r2SCAN+D3(BJ) predicts that HfW2O8 in P-3m1 (+1.6% biaxial strain in the (0001) plane) (remark: doubtful: it relaxed to a cell whose proportions differ from the given one's by over 8%) has a lowest zone-center optical phonon frequency (negative if imaginary) of 48.03 cm⁻¹. SevenNet-l3i5+D3(BJ) (machine-learned potential) gives YAlCO in R-3m a lowest zone-center optical phonon frequency (negative if imaginary) of 100.5 cm⁻¹. DFT (PBEsol) predicts that YSi2TaO8 in I-4 has a lowest zone-center optical phonon frequency (negative if imaginary) of 166.5 cm⁻¹, a mean electronic dielectric constant ε<sub>∞</sub> of 4.571, a direction-averaged lattice contribution to the thermal conductivity at 300 K of 9.743 W/m·K, an in-plane (⊥ c) lattice thermal conductivity at 300 K of 11.15 W/m·K, a phonon thermal conductivity along the c-axis at 300 K of 6.924 W/m·K and an isotopically pure lattice thermal conductivity κ<sub>pure</sub> at 300 K, averaged over x, y and z of 9.753 W/m·K. DFT (PBEsol) gives Ba<sub>6</sub>SnS<sub>8</sub> in Fm-3m a lowest zone-center optical phonon frequency (negative if imaginary) of 48.28 cm⁻¹ and an optical anisotropy Δn (n<sub>e</sub> − n<sub>o</sub>) of 0.000. DFT (PBEsol) gives Li<sub>2</sub>RaGeSe<sub>4</sub> in I-42m (+1.6% equibiaxial strain in (001)) a lowest zone-center optical phonon frequency (negative if imaginary) of 53.21 cm⁻¹. PET-OMAD-S (machine-learned potential) predicts that CdZn<sub>4</sub>S<sub>4</sub>Se in R3m has a lowest zone-center optical phonon frequency (negative if imaginary) of 35.09 cm⁻¹, a direction-averaged lattice contribution to the thermal conductivity at 300 K of 5.487 W/m·K, an in-plane (⊥ c) lattice thermal conductivity at 300 K of 6.509 W/m·K, a phonon thermal conductivity along the c-axis at 300 K of 3.442 W/m·K and an isotopically pure lattice thermal conductivity κ<sub>pure</sub> at 300 K, averaged over x, y and z of 5.705 W/m·K. GFN1-xTB (tight binding) gives ordered Si<sub>0.5</sub>Ge<sub>0.5</sub> in P3m1 a lowest zone-center optical phonon frequency (negative if imaginary) of 48.60 cm⁻¹. MACE-MPA-0 (machine-learned potential) gives Rb<sub>6</sub>Au<sub>4</sub>BrCl in I4/mmm a lowest zone-center optical phonon frequency (negative if imaginary) of 10.17 cm⁻¹. PET-OMat-S (machine-learned potential) predicts that VMoIrRh in Pmmm has a lowest zone-center optical phonon frequency (negative if imaginary) of 92.66 cm⁻¹. r2SCAN meta-GGA gives Ag<sub>2</sub>GaAlO<sub>4</sub> in P-6m2 a lowest zone-center optical phonon frequency (negative if imaginary) of 20.40 cm⁻¹, a direction-averaged lattice contribution to the thermal conductivity at 300 K of 25.29 W/m·K, an in-plane (⊥ c) lattice thermal conductivity at 300 K of 27.24 W/m·K and an isotopically pure lattice thermal conductivity κ<sub>pure</sub> at 300 K, averaged over x, y and z of 25.63 W/m·K. DFT (PBEsol) predicts that MgGe2O5 in Cmcm has a lowest zone-center optical phonon frequency (negative if imaginary) of 113.7 cm⁻¹, a mean electronic dielectric constant ε<sub>∞</sub> of 3.870, a direction-averaged lattice contribution to the thermal conductivity at 300 K of 7.466 W/m·K, an isotopically pure lattice thermal conductivity κ<sub>pure</sub> at 300 K, averaged over x, y and z of 7.527 W/m·K and a directionally averaged long-wavelength refractive index of 1.967. PET-OMat-S (machine-learned potential) predicts that Be<sub>3</sub>ZnSe<sub>3</sub>Te in Pm has a lowest zone-center optical phonon frequency (negative if imaginary) of 52.59 cm⁻¹. When unstrained ZnSe (F-43m) is measured, the electronic permittivity is 5.7 and the refractive index is 2.41 (mid-infrared). DFT (PBEsol) predicts that ZnSe in P6<sub>3</sub>mc (in the ZnS lattice) has a lowest zone-center optical phonon frequency (negative if imaginary) of 17.83 cm⁻¹, a mean electronic dielectric constant ε<sub>∞</sub> of 7.194, a directionally averaged long-wavelength refractive index of 2.682 and an optical anisotropy Δn (n<sub>e</sub> − n<sub>o</sub>) of 0.005. DFT (PBEsol) gives Co2SbAsS2 in P21 (+2% uniaxial strain along [001]) a lowest zone-center optical phonon frequency (negative if imaginary) of 121.9 cm⁻¹. HSE06+D3(BJ) gives HfPt<sub>3</sub>S<sub>8</sub> in P-3m1 (+1.5% equibiaxial strain in (0001)) a lowest zone-center optical phonon frequency (negative if imaginary) of 28.92 cm⁻¹. DFT (PBEsol) predicts that Pt<sub>2</sub>Ge<sub>2</sub>TeS in P2<sub>1</sub> has a lowest zone-center optical phonon frequency (negative if imaginary) of 89.40 cm⁻¹.